Compound, Symmetry, Method, Remark, ΔHf [eV/atom], experiment
Na2SrOsCl8, #10, r2SCAN+rVV10, -, -1.66, -
Pd4Zn3Ag2, Immm, PET-MAD-S 1.6 (machine-learned potential), -, -0.35, -
Pd2AuSn2, #164, PET-OMat-S (machine-learned potential), -, -0.39, -
scheelite-type CaSeO4, -, r2SCAN+rVV10, -, -1.88, CaSeO4 (phase not stated): formation enthalpy -265.25 kcal/mol (298 K)
MnFe2Ge3, #65, r²SCAN, -, -0.04, -
Al2Se3, Pnma, r²SCAN, -, -1.01, "Al2Se3 (monoclinic, Cc): formation enthalpy -566.9 kJ/mol (298.15 K)"
Tl2BaSe2, R-3m, HSE06+D3, -, -1.17, -
Rh2Si, Pnma, optB86b-vdW, -, -0.70, -
W3P, #223, r²SCAN, -, 0.24, -
Nb7W, I4/mmm, r²SCAN, -, -0.01, -
K2LaPrS4, #10, r2SCAN+rVV10, -, -2.17, -
HfPd2Cu, #139, r²SCAN, -, -0.65, -
La2Au3Zn4Ga, P-4m2, r²SCAN, -, -0.60, -
CaLa4S5, I4/m, r2SCAN+rVV10, -, -2.44, -
Zr4CoNi, #97, r²SCAN, -, -0.23, -
Y8Ge3Se5, #166, PET-OMat-S (machine-learned potential), -, -1.55, -
CoTiS2, #62, r²SCAN, -, -1.04, -
Y2CN2O2, P63/mmc, GGA-PBEsol, -, -2.29, -
CoNiAg, #107, HSE, doubtful: the cell isn't fully relaxed, 0.08, -
Y5Ni3, Cmcm, r²SCAN, -, -0.26, -
PtGe2, #225, r²SCAN, -, -0.28, -
Pd2AgBi, Fm-3m, r2SCAN+rVV10, -, -0.20, -
KLiCdO2, #156, r²SCAN, -, -1.50, -
Pt3TeSSe4, #156, MS0, doubtful: it includes the strain energy of another functional's geometry, -0.37, -